According to HSE06+D3, LiScP2S6 (space group P-31c) has a volume of the unit cell (20 atoms) of 392.0 Å³.
At the r²SCAN+D3(BJ) level, WMo2S3Se3 (space group Cm, monoclinic) shows a volume of the unit cell (18 atoms) of 346.9 Å³.
At the DFT-r2SCAN level, Ca3Ni8Ag (space group R3m, rhombohedral) shows a volume of the unit cell (hexagonal axes, 36 atoms) of 519.5 Å³.
At the DFT-r2SCAN level, Sr2AlGeP (space group P21/m, monoclinic) shows a volume of the unit cell (Z = 2) of 287.8 Å³ and a volume per atom of 28.78 Å³.
At the r²SCAN+rVV10 level, Bi3Sb2Te2 (space group C2/m, monoclinic) shows a volume of the unit cell of 486.9 Å³, a number of formula units Z of 2 and a volume per atom of 34.78 Å³.
According to DFT-HSE06, YRu (space group Pm-3m, cubic) has a volume of the unit cell of 38.74 Å³ and a number of formula units Z of 1.
According to DFT-r2SCAN, GdMgAu (space group P-62m, hexagonal) has a volume of the unit cell (Z = 3) of 207.9 Å³.
According to DFT-r2SCAN, CaGa2Se2Te2 (space group Cccm, orthorhombic) has a volume of the unit cell of 808.5 Å³, a number of atoms in the cell of 28 and a volume per atom of 28.87 Å³.
According to DFT-r2SCAN, Bi2Mg4O9 (space group P-3c1) has a volume of the unit cell of 344.4 Å³ and a number of formula units Z of 2.
According to SevenNet-0+D3(BJ) (machine-learned potential), trigonal K3NaSe2O8 has a volume of the unit cell (14 atoms) of 226.3 Å³ and a volume per atom of 16.16 Å³.
At the DFT-r2SCAN level, NbMoCuAl5 (space group Pmm2, orthorhombic) shows a volume of the unit cell (8 atoms) of 119.5 Å³.
According to r²SCAN+D3, SrB4O7 (space group Pmn21) has a volume of the unit cell (Z = 2) of 199.4 Å³.
At the MACE-MPA-0 (machine-learned potential) level, NbTe4 (space group P4/mcc) shows a volume of the unit cell (10 atoms) of 294.7 Å³.
At the SCAN level, SrPb3 (space group Pm-3m) shows a volume of the unit cell (4 atoms) of 123.6 Å³ and a volume per atom of 30.90 Å³.
According to DFT-r2SCAN, Ba12Ag5In (space group Immm, orthorhombic) has a volume of the unit cell (Z = 2) of 1578 Å³.
At the DFT-r2SCAN level, FePO4 (space group P1) shows a volume of the unit cell of 330.7 Å³, a number of atoms in the cell of 18 and a volume per atom of 18.37 Å³.